Formula & Space group & Method & Result \\
\hline
RbVP2S7 & C2 & HSE06 & computed minimum vertical gap between the valence and conduction bands 2.45 eV \\
monoclinic AuCsN$_{12}$ & C2/c, #15 & HSE06 & computed minimum vertical gap between the valence and conduction bands 2.73 eV; computed E$_g$ (with SOC) 2.67 eV; computed direct band gap with SOC 2.76 eV \\
tetragonal AgAuF$_4$ & I4/mcm, #140 & GW (G0W0@r2SCAN) & computed minimum vertical gap between the valence and conduction bands 3.01 eV; renormalisation factor Z at the valence-band maximum 0.63; CBM quasiparticle weight Z 0.70; computed E$_g$ (with SOC) 2.92 eV; computed direct band gap with SOC 2.92 eV \\
orthorhombic Fe$_2$Se$_3$ & Pmmn, #59 & r2SCAN+rVV10 & computed minimum vertical gap between the valence and conduction bands 0.83 eV \\